Calculated properties

Co-Pt-Ga compound CoPt₉Ga₂ in #123 / r2SCAN / m(Co) 2.41 μ_B
strontium copper iridium oxide Sr₃CuIrO₆ in #15 / r2SCAN / energy separation to the next valence band of the same spin 0.18 eV
ZnCu₂SiTe₂S₂ in #5, zinc vacancy (V_Zn), in the growth that favours it most / r²SCAN with HSE06 band edges / defect formation energy of the 0 charge state for EF at the valence band edge 1.69 eV / defect formation energy of the -1 charge state for EF at the valence band edge 1.75 eV / defect formation energy of the -2 charge state for EF at the valence band edge 2.12 eV
titanium tantalum carbide Ti₂TaC₂ in #15 / r2SCAN (remark: metallic, and in good metals electrons carry most of the heat) / carrier thermal conductivity at room temperature according to the Wiedemann–Franz law 31 W/m·K / bulk-to-shear modulus ratio 1.48 / longitudinal wave velocity 6.91 km s⁻¹ / transverse wave speed cT 4.12 km s⁻¹ / average sound velocity 4.56 km s⁻¹ / θD 585 K / lower limit of lattice thermal conductivity 1.6 W/m·K
K₃CeP₂O₈ in #11 / r²SCAN+U / average Bader volume of K 18.2 Å³ / average Bader volume of Ce 17.4 Å³ / average Bader volume of P 2.8 Å³ / average Bader volume of O 15.7 Å³
SrCaS2 in P4/mmm / r²SCAN+rVV10 / bulk-to-shear modulus ratio 1.48 / longitudinal wave velocity 5.92 km s⁻¹ / transverse wave speed cT 3.53 km s⁻¹ / average sound velocity 3.91 km s⁻¹ / θD 397 K / lower limit of lattice thermal conductivity 0.84 W/m·K
lanthanum scandium hafnium oxide LaScHfO₅ in #12 / r2SCAN / atomic volume 13.5 Å³/atom
Mg2Au on Ge(111) / r²SCAN with HSE06 band edges (remark: this method failed its lab check) / n-type Schottky barrier 0.64 eV / p-type Schottky barrier 0.02 eV
calcium tin antimonide Ca₅Sn₂Sb₆ in #55 / r²SCAN+rVV10 / 5s orbital population per Sn atom (occupied states) 1.4 / centre of gravity of the occupied Sn 5s states with respect to the top of the valence band -8.41 eV / 5p orbital population per Sn atom (occupied states) 2.6 / 5s orbital population per Sb atom (occupied states) 1.7 / centre of gravity of the occupied Sb 5s states with respect to the top of the valence band -9.19 eV / 5p orbital population per Sb atom (occupied states) 4.2
AlAsO₄ in #82, (100) surface plane, top layer O, then O and AlAs, from the bulk band edges / r2SCAN / surface IP 10.48 eV
La-Mg-Ni compound LaMg₂Ni in #63 / r2SCAN / La 5d PDOS at EF (states/eV/La atom) 1.07 / La 4f PDOS at EF (states/eV/La atom) 0.11 / Ni 3d PDOS at EF (states/eV/Ni atom) 0.37
SrZnO2 in Pnma, N on O's site, site 4c at 0.26 0.25 0.46 / HSE06 / zero-phonon line for hole capture in charge state -1 2.09 eV / relaxation energy for hole capture in charge state -1 0.89 eV / average vibrational quantum for hole capture by a center of charge -1 49 meV / lower bound on the Huang–Rhys factor S for hole capture in charge state -1 18.3 / classical barrier for nonradiative hole capture in charge state -1 0.41 eV / PL peak position for radiative hole capture by the -1 charge state 1.20 eV
Ni-Cu compound NiCu₃ in #65 / r2SCAN / differential Raman cross section per unit volume of the strongest line 0 ×10⁻⁹ per cm per sr / Raman scattering efficiency integrated over the whole spectrum 0 ×10⁻⁹ per cm per sr
cubic Ca₃PN(110)/orthorhombic Si₂CN₄(100) interface / r²SCAN+rVV10 / interface separation energy 2.13 J m-2 / minimum interfacial distance 1.68 angstrom / interfacial dipole -2.34 eV
Cd₆HgSeTe₆ in #160 / PET-OMat-S+D3(BJ) (machine-learned potential) / atomic volume 33.9 Å³/atom
Cr2Ti4O11 in P-1 / r²SCAN+U / net magnetic moment μ 0.00 μ_B/atom
Sc-Ru-Rh-Ga compound Sc₃Ru₂RhGa₃ in #189 / r2SCAN / maximum ρλ over the transport axes 20.1 ×10⁻¹⁶ Ω m²
Sr2CuGe2O7 in P-421m, (110) surface, ending in GeO over 2 O, from the bulk band edges / HSE06 / surface electron affinity χ 3.05 eV
La-Pd-Sn compound La₂PdSn₃ in #25 / r2SCAN / atomic volume 27.9 Å³/atom
BiMnCaSrO₆ in #8 / HSE06 / largest local magnetic moment (spin contribution) 3.208 μ_B
Ca-Pd-Ga compound Ca₃Pd₂Ga₂ in #57, wavelength: 633, thickness: 10 / PBEsol / spectrally averaged (400–700 nm) volume-normalised absorption of a small nanosphere in water 34.5 μm² per μm³ / spectrally averaged (700–1350 nm) volume-normalised absorption of a small nanosphere in water 4.1 μm² per μm³ / imaginary part of the interband dielectric function averaged over 800–2500 nm 46.3
Ba3PBr2 in Fddd / r²SCAN+rVV10 / ΔHf -1.89 eV atom⁻¹
Ni9Ga2Ge in P4/mmm / r2SCAN / average Bader volume of Ni 11.0 Å³ / average Bader volume of Ga 10.9 Å³ / average Bader volume of Ge 12.3 Å³
Ag2TiO3 in C2/c / r²SCAN+rVV10 / net magnetic moment μ 0.00 μ_B/atom
RbAuO2 in Cmcm / r2SCAN / static k value 5.8
sinoite (Si₂ON₂), boron atom occupying a silicon lattice site (B_Si) / HSE06 (remark: further charges may be stable) / (0/+) defect level above the top of the valence band 0.17 eV / (0/+) defect level below the bottom of the conduction band 6.42 eV / (-/0) defect level above the top of the valence band 1.06 eV / (-/0) defect level below the bottom of the conduction band 5.53 eV
Bi3InS6 in R3m / r²SCAN+rVV10 / percent change in lattice parameter a per 1% change in volume 0.12 / percent expansion of the c axis for 1% volume expansion 0.75
Ru-Ni-Cu compound RuNi₂Cu₃ in #6, +1% biaxial strain in the (010) plane / MACE-MPA-0 (machine-learned potential) / total energy per atom referenced to zero strain 2.325 meV atom⁻¹ / mean in-plane normal stress in the tension-positive convention 3.071 GPa
magnesium mercury selenide MgHg₂Se₃ in #44, temperature: 300, mass of: Mg, mass: 200.6 / Boltzmann equation in r²SCAN+rVV10, with Mg's mass set to 200.6 / off-diagonal share of the phonon thermal conductivity at room temperature from r2SCAN Boltzmann transport with one atomic species assigned a different mass 16.42 % / relative weight of four-phonon processes in the scattering of heat-conducting phonons at room temperature after changing the mass of one atomic species (r2SCAN Boltzmann transport) 44.5 % / phonon mean free path at 50% cumulative lattice thermal conductivity at room temperature (BTE, r2SCAN, one element's mass changed) 5.8 nm / lattice thermal conductivity along the a axis at room temperature from the Boltzmann transport equation in r2SCAN with the atomic mass of one element changed 0.71 W/m·K / b-axis lattice thermal conductivity at room temperature (BTE, r2SCAN) with the atomic mass of one element changed 0.54 W/m·K / c-axis lattice thermal conductivity at room temperature from the Boltzmann transport equation in r2SCAN with the atomic mass of one element altered 0.64 W/m·K
RhSbSe in #198, at 10 GPa / r²SCAN+rVV10 / atomic volume 18.6 Å³/atom
MgZnGa14 in Cmmm / r2SCAN / dNN(Zn–Ga) 2.85 angstrom / nearest-neighbour Ga–Ga distance 2.86 angstrom / dNN(Mg–Ga) 2.91 angstrom
cubic Mo(110)/trigonal PtS₂(0001) interface / r²SCAN+rVV10 (remark: this method failed a lab check: work of separation) / interface separation energy 2.21 J m-2